Simulation summary

compound	symmetry	functional	harmonic average of the effective mass of holes over crystal directions [m_0]	maximum phonon frequency at Γ (simulation cell) [cm^-1]	energy of mixing ΔE_mix (reference states: PtGeS2Se and PdGeS2Se, both in space group C2/m) [meV per atom]
PdPtGe2S4Se2	Cm	r2SCAN+rVV10	0.909	413.6	-0.764